Calculated properties

## LiMnPdSn (No. 216)
r2SCAN results
net moment: 1.05 μB/atom

## LiNiF4 (No. 109)
r2SCAN results
net moment: 0.17 μB/atom

## KCrPO4 (No. 31)
r2SCAN+U results
remark: the magnetic order is undecided
net moment: 0.57 μB/atom

## Nb5Ge3B (No. 193)
r2SCAN results
net moment: 0.00 μB/atom

## BaNbVO6 (Pc)
r2SCAN results
net moment: 0.00 μB/atom

## Pt6In2B (Fm-3m)
PBEsol results
net moment: 0.00 μB/atom

## Rb2SiBrF5 (P4/nmm)
r2SCAN+rVV10 results
net moment: 0.00 μB/atom

## Ta5Al3B (P63/mcm)
PBE results
net moment: 0.00 μB/atom

## NbPd2Zn (No. 123)
r2SCAN results
net moment: 0.00 μB/atom

## KSnCl3 (No. 19)
r2SCAN+rVV10 results
net moment: 0.00 μB/atom

## ZnAl (R-3m)
r2SCAN results
net moment: 0.00 μB/atom

## YFe3Si2 (No. 191)
r2SCAN results
net moment: 0.00 μB/atom